1. Co11Ti2 (R-3m, rhombohedral): DFT-r2SCAN volume of the unit cell (hexagonal axes) 454.7 Å³, number of atoms in the cell 39, volume per atom 11.66 Å³